DFT results

CdGa2S2Se2 (#1), cell parameters taken from MnGa2S2Se2
functional: GW (G0W0@r2SCAN)
theoretical minimum vertical band gap: 3.143 eV

indium aluminum phosphide InAl2P3 (#9), cobalt at the indium position
functional: r2SCAN with HSE06 band edges
zero-phonon line energy E_ZPL for capture of an electron by the defect with charge 0: 1.57 eV
Franck–Condon shift for electron capture at charge 0: 0.15 eV
average vibrational quantum for electron capture by a centre of charge 0: 39 meV
Huang–Rhys factor (lower bound) for electron capture in the 0 charge state: 3.8
classical NMP barrier (e⁻ capture, initial charge state 0): 3.34 eV
peak emission energy E_em for electron capture at charge 0 (if radiative): 1.42 eV